Q: What does vdW-DF give for Cd2ZnS2Se (Imm2)?
A: The calculated E$_{g}$ (direct) is 1.061 eV.